Simulation summary

r2SCAN+rVV10 run on Ba5Zn3 in P4/mmm finished: bulk modulus = 16 GPa
r²SCAN run on Sr3TeO6 in P21/c, at 300 K finished: median free path (heat carriers) = 20 nm, median speed (heat carriers) = 2.9 km/s, median lifetime (heat carriers) = 5.9 ps
HSE run on Hf_Si at the SiO2/4H-SiC(0001) interface, incorporated dose: 1.74x10^14 at/cm2 (remark: a nearly equal site gives another shift; energies inside the oxide are probably several eV too high; an idealized interface; this method failed its lab check) finished: energy relative to the main interface site (in place of Si, in the interior of 4H-SiC) = 3.30 eV, energy relative to the main interface site (in place of Si, in the interface) = 0.00 eV, energy relative to the main interface site (in place of Si, in the interior of SiO2) = 0.83 eV
r²SCAN run on triclinic CuWO4 in P-1, 300 K finished: median speed (heat carriers along the worst direction) = 1.2 km/s, median lifetime (heat carriers along the worst direction) = 12 ps
r2SCAN+U run on Na2Co2TeO6 in C2/m finished: volume = 12 Å³ per atom
r2SCAN+U+rVV10 run on KCu2TeCl8 in P-1 finished: quadrupole coupling size (Cu) = 35.9 MHz, highest NQR line (Cu) = 18.4 MHz, field gradient Vzz (Te) = -9.84 ×10²¹ V/m², field gradient's asymmetry (Te) = 0.51
HSE run on Pr2O2Te in I4/mmm, O vacancy (VO) (remark: further charges may be stable; 4f levels left out) finished: transition level above valence band (+2/+1) = 0.71 eV, transition level below conduction band (+2/+1) = 1.65 eV, transition level above valence band (+1/0) = 1.64 eV, transition level below conduction band (+1/0) = 0.72 eV
r²SCAN run on Ca4CuIn3 in P4/mmm finished: bulk modulus = 39 GPa
r²SCAN run on Ca2Ni7 in R-3m finished: calculated band gap = 0.0 eV
r2SCAN+rVV10 run on MgAl2Te4 in I-4, at 600 K finished: lattice thermal conductivity within one 100 nm grain (a) = 1.5 W/(m K), lattice thermal conductivity within one 100 nm grain (b) = 1.5 W/(m K), lattice thermal conductivity within one 100 nm grain (c) = 2.0 W/(m K)
r²SCAN run on La10Au3As8O10 in I4/m finished: electrons per atom (filled shells, As 4s) = 1.7, band centre from the Fermi level (filled shells, As 4s) = -10.82 eV, electrons per atom (filled shells, As 4p) = 3.6, band centre from the Fermi level (filled shells, As 4p) = -2.84 eV, electrons per atom (filled shells, O 2p) = 4.7, band centre from the Fermi level (filled shells, O 2p) = -4.32 eV
r²SCAN run on Sr2RhTeO6 in C2/m finished: energy of formation = -1.9 eV per atom